When TaSiC2 in P3m1 is calculated with DFT-r2SCAN, the unit cell volume (Z = 2) is 97.84 Å³.

We ran revTPSS on B2Al3P2As3 in Imm2 and found that its cell volume (Z = 2) is 362.5 Å³.

We ran DFT-PBEsol on titanium tungsten nitride (TiWN2) in R-3m and found that its conventional cell volume (hexagonal axes, Z = 3) is 115.3 Å³.

We ran DFT-PBEsol on Co2Zr6C5N in Pmmm and found that its volume of the conventional unit cell (28 atoms) is 352.8 Å³.

We ran DFT-PBE on Cs3MoF6 in R-3m and found that its cell volume V (hexagonal axes) is 1196 Å³ and its number of formula units Z is 3.

When Si2CGe in P3m1 is calculated with PET-OMAD-S (machine-learned potential), the volume of the conventional unit cell (4 atoms) is 59.90 Å³ and the volume per atom is 14.98 Å³.

We ran DFT-r2SCAN on Sn2As2Te5 in Cm and found that its unit cell volume is 571.2 Å³, its number of formula units Z is 2 and its volume per atom is 31.73 Å³.

We ran DFT-r2SCAN on intermetallic V6CoPd in Pm-3 and found that its conventional cell volume (Z = 1) is 104.2 Å³.